First-principles data

When wurtzite aluminum antimonide (space group P63mc) is calculated with PET-OMat-S (machine-learned potential), the unit cell volume (4 atoms) is 120.9 Å³. When AgAuCl2 (space group Pccm) is calculated with vdW-DF-cx, the unit cell volume is 193.8 Å³, the number of atoms in the cell is 8 and the volume per atom is 24.22 Å³. We ran r2SCAN+D3 on Nb4AlC3 MAX phase and found that its unit cell volume is 205.0 Å³ and its number of atoms in the cell is 16. We ran r2SCAN on CaY2S4 (space group Fd-3m) and found that its volume of the unit cell (56 atoms) is 1515 Å³ and its volume per atom is 27.05 Å³. We ran PBEsol on MnIrPt2 (space group P4/mmm) (remark: not the ground state) and found that its unit cell volume is 56.53 Å³ and its number of formula units Z is 1. We ran PBEsol on UIrSb (space group F-43m) and found that its unit cell volume is 274.7 Å³ and its number of atoms in the cell is 12. We ran r2SCAN+U on CrCl (space group P2/c) and found that its volume of the conventional unit cell (8 atoms) is 171.0 Å³. We ran HSE06 on Ni5PtCu4Ga2 (space group C2/m) (remark: doubtful: it relaxed to a cell whose proportions differ from the given one's by over 8%) and found that its volume of the unit cell is 285.2 Å³ and its number of formula units Z is 2. We ran PET-OMAD-S+D3(BJ) (machine-learned potential) on ordered Sb2Se1.5Te1.5 (space group C2/m) and found that its unit cell volume is 544.4 Å³, its number of atoms in the cell is 20 and its volume per atom is 27.22 Å³. We ran MACE-MPA-0+D3(BJ) (machine-learned potential) on MgLi2O2 (space group P-3m1) and found that its conventional cell volume (5 atoms) is 42.64 Å³. We ran r2SCAN on Ti4AgGa5 (space group P4/mmm) and found that its volume of the unit cell (Z = 1) is 156.4 Å³ and its volume per atom is 15.64 Å³. We ran MACE-MPA-0 (machine-learned potential) on zinc aluminate spinel (space group Fd-3m) and found that its unit cell volume (Z = 8) is 547.0 Å³.